DFT results

With vdW-DF3-opt2, we obtain for wolframite-type magnesium molybdate a volume of the unit cell of 131.6 Å³, a number of atoms in the cell of 12 and a volume per atom of 10.97 Å³.
With PBE+D3, we obtain for CuAu-ordered AlGaAs2 a volume of the unit cell of 93.50 Å³ and a number of formula units Z of 1.